Computed values

r²SCAN+rVV10 gives the ZrS(001)/GeSe(100) interface a closest atomic contact across the interface of 3.09 Å and an interfacial dipole of -0.397 eV.